First-principles data

At the r²SCAN+U+rVV10 level, C₆H₁₀CoO₆ (C2/c, monoclinic) shows a rigidity modulus of 15.6 GPa, a Young's modulus of 41.1 GPa, a Poisson's ratio (μ) of 0.31, a ρ of 1.98 g cm⁻³, a bulk modulus (K) of 33.3 GPa and a universal anisotropic index of 1.9.